When In4TeSe2S in Pm, monoclinic is calculated with rev-vdW-DF2, the unit cell volume (8 atoms) is 247.3 Å³. We ran PET-OMat-S (machine-learned potential) on SrTa4O11 in P6322 and found that its unit cell volume (32 atoms) is 430.6 Å³. We ran SevenNet-l3i5 (machine-learned potential) on vacancy-ordered double perovskite MoCs2Cl6 and found that its unit cell volume (36 atoms) is 1184 Å³. We ran MACE-MPA-0 (machine-learned potential) on Al2CoRh in P4/mmm, tetragonal and found that its unit cell volume (Z = 1) is 50.39 Å³. When Tm2O3 in C2/m, monoclinic is calculated with r²SCAN, the unit cell volume (Z = 6) is 387.3 Å³. We ran r²SCAN on TlSrInF6 in Imma and found that its unit cell volume (36 atoms) is 646.9 Å³ and its volume per atom is 17.97 Å³. When ZnSn2CaO4 in P4mm, tetragonal is calculated with PBE+D3(BJ), the unit cell volume is 120.5 Å³ and the number of formula units Z is 1. When Zr2IrCo in R-3m is calculated with PBEsol, the unit cell volume (hexagonal axes) is 199.9 Å³ and the number of formula units Z is 3.